First-principles data

- CeFeSi (space group P4/nmm): PBEsol magnetic moment 0.18 μB/formula unit
- NiSb₂F₁₂ (space group P-1): rev-vdW-DF2 (remark: other calculations of this phase find no net moment) total magnetic moment per formula unit 2.00 μ_B
- NiGe₃P₄ (space group I-42m): r2SCAN+rVV10 magnetic moment 0.00 μB per formula unit
- Zr2Be (space group I4/mcm): r²SCAN total magnetic moment per formula unit 0.00 μB
- CaMn(PO₄)₂ (space group C2/m): r2SCAN+U total magnetic moment 0.00 μB per formula unit
- HfCrRuAl (space group F-43m): AM05 magnetic moment 2.99 μB per formula unit
- cubic perovskite BiFeO₃: revPBE (remark: another spin order may be lower) magnetic moment 3.46 μB per formula unit
- ilmenite-type CuVO₃ (space group R-3): r2SCAN+U magnetic moment per formula unit 0.00 μB
- LaScPd₂BiSb (space group P-4m2): r²SCAN total magnetic moment 0.00 μB per formula unit
- rock-salt LaS (space group Fm-3m): r2SCAN+rVV10 magnetic moment 0.00 μB per formula unit
- Pu₂AsP (space group P4/mmm): PBEsol+SOC (remark: another spin order may be lower) magnetic moment per formula unit 8.97 μB
- TlGe₃TeI₅ (space group P2₁/m): optB86b-vdW total magnetic moment per formula unit 0.00 μ_B